[DFT (r2SCAN)] BaRhIn₄ intermetallic (Pmma, no. 51): states at the Fermi level per eV per atom of its element (Ba 5d) = 0.28, states at the Fermi level per eV per atom of its element (Rh 4d) = 0.27, states at the Fermi level per eV per atom of its element (In 5s) = 0.036, states at the Fermi level per eV per atom of its element (In 5p) = 0.25
[DFT (r2SCAN)] Ta₅NbRu₆ intermetallic (Immm, no. 71): states at the Fermi level per eV per atom of its element (Ta 5d) = 0.51, states at the Fermi level per eV per atom of its element (Nb 4d) = 0.88, states at the Fermi level per eV per atom of its element (Ru 4d) = 0.50
[DFT (r2SCAN)] Y₂NiGa intermetallic (P4/mmm, no. 123): states at the Fermi level per eV per atom of its element (Y 4d) = 0.45, states at the Fermi level per eV per atom of its element (Ni 3d) = 0.43, states at the Fermi level per eV per atom of its element (Ga 4s) = 0.029, states at the Fermi level per eV per atom of its element (Ga 4p) = 0.41
[DFT (r2SCAN)] Zr2SbAs (R3m): states at the Fermi level per eV per atom of its element (Zr 4d) = 0.19, states at the Fermi level per eV per atom of its element (Sb 5s) = 0.001, states at the Fermi level per eV per atom of its element (Sb 5p) = 0.014, states at the Fermi level per eV per atom of its element (As 4s) = 0.00, states at the Fermi level per eV per atom of its element (As 4p) = 0.007
[DFT (r2SCAN)] HfRuPtGa intermetallic (I-4m2, no. 119): states at the Fermi level per eV per atom of its element (Hf 5d) = 0.24, states at the Fermi level per eV per atom of its element (Ru 4d) = 0.28, states at the Fermi level per eV per atom of its element (Pt 5d) = 0.11, states at the Fermi level per eV per atom of its element (Ga 4s) = 0.020, states at the Fermi level per eV per atom of its element (Ga 4p) = 0.16
[r2SCAN+rVV10] Rb4Ag3Cl10 (I4/mmm): states at the Fermi level per eV per atom of its element (Ag 4d) = 0.50, states at the Fermi level per eV per atom of its element (Cl 3p) = 0.27
[DFT (r2SCAN)] CeCu₂Ge₂ (cerium copper germanide) (I4/mmm, no. 139): states at the Fermi level per eV per atom of its element (Ce 5d) = 0.33, states at the Fermi level per eV per atom of its element (Ce 4f) = 0.63, states at the Fermi level per eV per atom of its element (Cu 3d) = 0.065, states at the Fermi level per eV per atom of its element (Ge 4s) = 0.010, states at the Fermi level per eV per atom of its element (Ge 4p) = 0.19
[DFT (r2SCAN)] BaAgIn₂Ge (barium silver indium germanide) (I4mm, no. 107): states at the Fermi level per eV per atom of its element (Ba 5d) = 0.26, states at the Fermi level per eV per atom of its element (Ag 4d) = 0.032, states at the Fermi level per eV per atom of its element (In 5s) = 0.054, states at the Fermi level per eV per atom of its element (In 5p) = 0.22, states at the Fermi level per eV per atom of its element (Ge 4s) = 0.009, states at the Fermi level per eV per atom of its element (Ge 4p) = 0.16
[r2SCAN+rVV10] AgSn₂Bi intermetallic (P4/mmm, no. 123): states at the Fermi level per eV per atom of its element (Ag 4d) = 0.064, states at the Fermi level per eV per atom of its element (Sn 5s) = 0.087, states at the Fermi level per eV per atom of its element (Sn 5p) = 0.49, states at the Fermi level per eV per atom of its element (Bi 6s) = 0.024, states at the Fermi level per eV per atom of its element (Bi 6p) = 0.71
[DFT (r2SCAN)] LaMgPdGe₂ (lanthanum magnesium palladium germanide) (I-4m2, no. 119): states at the Fermi level per eV per atom of its element (La 5d) = 0.44, states at the Fermi level per eV per atom of its element (La 4f) = 0.071, states at the Fermi level per eV per atom of its element (Pd 4d) = 0.17, states at the Fermi level per eV per atom of its element (Ge 4s) = 0.020, states at the Fermi level per eV per atom of its element (Ge 4p) = 0.25
[DFT (r2SCAN)] Y₂Ni₂Te (yttrium nickel telluride) (P-6m2, no. 187): states at the Fermi level per eV per atom of its element (Y 4d) = 0.98, states at the Fermi level per eV per atom of its element (Ni 3d) = 0.92, states at the Fermi level per eV per atom of its element (Te 5s) = 0.013, states at the Fermi level per eV per atom of its element (Te 5p) = 0.10
[DFT (r2SCAN)] TiTa₂Si₂ (titanium tantalum silicide) (P4/mbm, no. 127): states at the Fermi level per eV per atom of its element (Ti 3d) = 0.49, states at the Fermi level per eV per atom of its element (Ta 5d) = 0.25, states at the Fermi level per eV per atom of its element (Si 3p) = 0.046
[DFT (r2SCAN)] Rh₂SbTe (P-6m2, no. 187): states at the Fermi level per eV per atom of its element (Rh 4d) = 0.56, states at the Fermi level per eV per atom of its element (Sb 5s) = 0.048, states at the Fermi level per eV per atom of its element (Sb 5p) = 0.30, states at the Fermi level per eV per atom of its element (Te 5s) = 0.058, states at the Fermi level per eV per atom of its element (Te 5p) = 0.44
[r2SCAN+rVV10] Cs₃Y₂ThS₆ (cesium yttrium thorium sulfide) (C2/m, no. 12): states at the Fermi level per eV per atom of its element (Y 4d) = 0.77, states at the Fermi level per eV per atom of its element (Th 6d) = 0.86, states at the Fermi level per eV per atom of its element (Th 5f) = 0.20, states at the Fermi level per eV per atom of its element (S 3p) = 0.052
[DFT (r2SCAN)] Sc₂CoSn₆ intermetallic (Cmmm, no. 65): states at the Fermi level per eV per atom of its element (Sc 3d) = 0.65, states at the Fermi level per eV per atom of its element (Co 3d) = 0.70, states at the Fermi level per eV per atom of its element (Sn 5s) = 0.038, states at the Fermi level per eV per atom of its element (Sn 5p) = 0.25
[DFT (r2SCAN)] CeRu2Si2 (I4/mmm): states at the Fermi level per eV per atom of its element (Ce 5d) = 0.47, states at the Fermi level per eV per atom of its element (Ce 4f) = 1.19, states at the Fermi level per eV per atom of its element (Ru 4d) = 0.40, states at the Fermi level per eV per atom of its element (Si 3p) = 0.20